## Be7HgTe8 (space group C2, no. 5)
r2SCAN results
unit-cell volume (64 atoms): 1534 Å³

## AgO (space group I41/a)
PBEsol results
unit-cell volume: 424.1 Å³
number of formula units Z: 16

## α-CaCr2O4
r2SCAN+rVV10 results
unit-cell volume (Z = 4): 321.7 Å³

## Au4Ba2H (space group P-6m2, no. 187)
r2SCAN results
unit-cell volume (Z = 1): 173.9 Å³

## CdNaO4P (space group Pnma, no. 62)
r2SCAN+rVV10 results
unit-cell volume: 352.0 Å³
number of atoms in the cell: 28

## NiRhAs (space group P4/nmm)
r2SCAN results
unit-cell volume (6 atoms): 78.48 Å³

## GePd3Se5 (space group R3, no. 146)
r2SCAN-L results
unit-cell volume (hexagonal axes, Z = 3): 555.4 Å³

## HgCdSSe (space group Pmm2)
PET-OMat-S (machine-learned potential) results
unit-cell volume: 113.7 Å³
number of formula units Z: 1
volume per atom: 28.42 Å³

## body-centered orthorhombic BeH2
PBE0 results
unit-cell volume (Z = 12): 279.7 Å³

## Au7Cd2Ga2 (space group C2/m, no. 12)
SevenNet-0 (machine-learned potential) results
unit-cell volume: 428.1 Å³
number of formula units Z: 2
volume per atom: 19.46 Å³

## CaCl4Hg (space group P-1, no. 2)
r2SCAN+rVV10 results
unit-cell volume (6 atoms): 161.5 Å³

## GeSc2Se (space group R-3m, no. 166)
r2SCAN+D3(BJ)+SOC results
unit-cell volume (hexagonal axes): 246.0 Å³
number of atoms in the cell: 12

## AgLa3S7Si (space group P6_3, no. 173)
PBE results
unit-cell volume (24 atoms): 556.0 Å³

## LaRhSb2 (space group P4/nmm, no. 129)
MACE-MPA-0 (machine-learned potential) results
unit-cell volume (8 atoms): 205.3 Å³

## Ti4Mo3 (space group R-3m)
SevenNet-l3i5 (machine-learned potential) results
unit-cell volume (hexagonal axes): 337.9 Å³
number of formula units Z: 3

## CrH2 (space group I4/mmm, no. 139)
r2SCAN results
unit-cell volume: 40.32 Å³
number of atoms in the cell: 6

## BaGe3 (space group P6_3/mmc, no. 194)
PET-OMAD-S (machine-learned potential) results
unit-cell volume: 196.8 Å³
number of formula units Z: 2
volume per atom: 24.60 Å³

## Cu3LiS4Ti (space group P-43m, no. 215)
RPBE results
unit-cell volume: 175.1 Å³
number of atoms in the cell: 9

## tetragonal Na3PS4
AM05 results
unit-cell volume: 346.6 Å³
number of formula units Z: 2

## Re3MoO12 (space group Pmmm)
MACE-MPA-0 (machine-learned potential) results
unit-cell volume (16 atoms): 220.7 Å³

## F22Nb2RaXe5 (space group Fmmm, no. 69)
r2SCAN results
unit-cell volume (Z = 4): 2393 Å³
volume per atom: 19.94 Å³

## SrAl2As2O7 (space group R32)
r2SCAN results
unit-cell volume (hexagonal axes): 553.3 Å³
number of formula units Z: 3

## wolframite-type MgMoO4 (space group P2/c, no. 13)
r2SCAN results
unit-cell volume: 130.6 Å³
number of atoms in the cell: 12

## Al2CaO4 (space group P2_1, no. 4)
r2SCAN+rVV10 results
unit-cell volume: 352.2 Å³
number of formula units Z: 4
volume per atom: 12.58 Å³

## HV2 (space group P4_2/mmc, no. 131)
r2SCAN results
unit-cell volume (Z = 4): 119.6 Å³

## Ca7CdZn8O16 (space group Cm)
r2SCANh results
unit-cell volume: 753.3 Å³
number of atoms in the cell: 64

## F6NaRh (space group R-3, no. 148)
r2SCAN+D3(BJ)-ATM results
unit-cell volume (hexagonal axes, 24 atoms): 327.9 Å³

## Mn3Ni2Pd2 (space group Fmm2, no. 42)
r2SCAN results
remark: doubtful: it relaxed to a cell whose proportions differ from the given one's by over 8%
unit-cell volume (28 atoms): 390.7 Å³

## MgLa2SiSe6 (space group R-3)
HSE06 results
unit-cell volume (hexagonal axes, Z = 3): 727.6 Å³

## InLaN5Sc3 (space group P3, no. 143)
r2SCAN results
unit-cell volume: 1090 Å³
number of atoms in the cell: 80
volume per atom: 13.62 Å³

## Cu2ZrTe2Se (space group C2/m)
r2SCAN results
unit-cell volume (Z = 4): 581.3 Å³

## MgHgSn2As3P (space group P1)
vdW-DF2 results
unit-cell volume: 245.5 Å³
number of atoms in the cell: 8